First-principles data

crystal  space group  theory  convex hull distance ΔE_hull [meV/atom]  cohesive energy [eV/atom]  D(EF) [per eV per atom]  bare Sommerfeld coefficient [mJ/(mol K²)]  D_calc [g cm⁻³]
Pd5AgZn4  P4/mmm, No. 123  r²SCAN  1  3.44  0.22  5.3  10.44
Ca5(O2)(PO4)3  P6_3/m, No. 176  r²SCAN  4  5.69  0.05  2.6  3.24